Computed values

When TaRhIrZn (space group I-4m2) is calculated with r²SCAN, the elastic tensor component C11 is 333 GPa, the elastic tensor component C12 is 200 GPa, the elastic tensor component C13 is 220 GPa, the elastic tensor component C33 is 362 GPa, the elastic tensor component C44 is 131 GPa and the elastic tensor component C66 is 160 GPa.
We ran r2SCAN+rVV10 with HSE06 band edges on InSe(0001) (P63/mmc) grown on cubic AlP(110), lattice match 2 and found that its VBM of InSe relative to AlP is 0.559 eV and its CBM of InSe relative to AlP is -0.585 eV.
When Mg5Ga4Sn (space group P4/mmm) is calculated with r²SCAN, the density of states at the Fermi energy is 0.34 per eV per atom.
When Cr5S4 (space group I4/m) is calculated with r²SCAN, the average Bader charge of Cr is 0.97 e and the average Bader charge of S is -1.21 e.